MgRb<sub>2</sub>GeO<sub>4</sub> (I-4, no. 82) by r²SCAN -> unit cell volume 266.5 Å³, number of atoms in the cell 16, volume per atom 16.65 Å³
GaTa<sub>2</sub>Ge (R3m, no. 160) by r²SCAN -> unit-cell volume (hexagonal axes) 201.4 Å³, number of formula units Z 3
Mo<sub>2</sub>V<sub>2</sub>O<sub>11</sub> (R-3m, no. 166) by r²SCAN+rVV10 -> unit-cell volume (hexagonal axes, Z = 3) 616.0 Å³
RuNiAl2 (Fm-3m) by r²SCAN -> cell volume V 200.9 Å³, number of formula units Z 4